Simulation summary

| Compound | Symmetry | Functional | Gap slope with pressure [meV/GPa] | Calculated gap slope with log volume [eV] | Calculated least direct gap slope with log volume [eV] | Log moment slope with log volume | Hydrostatic bulk modulus [GPa] |
|---|---|---|---|---|---|---|---|
| Sr$_2$La$_6$Cu$_3$IrO$_{16}$ | C2/m | DFT-r2SCAN | -4.1 | 0.57 | 0.34 | 0.38 | 136 |